Cs2Pb2O3 in R-3m was studied in DD-r2SCANH with spin-orbit coupling, where its DD-r²SCANH direct–fundamental gap difference Eg,dir − Eg equals 0.00 eV.

tetragonal Hg2GeS4 in I-42m, no. 121 was studied in r2SCAN meta-GGA, where its computed VBM–CBM gap equals 1.4 eV.